Computed values

r²SCAN, harmonic predicts that Mn8FeGe7N16 (P-4, tetragonal) has a r2SCAN zero-point vibrational energy of 73.0 meV atom⁻¹ and a lattice vibrational entropy (r2SCAN, T = 298 K) of 570 J/(mol K).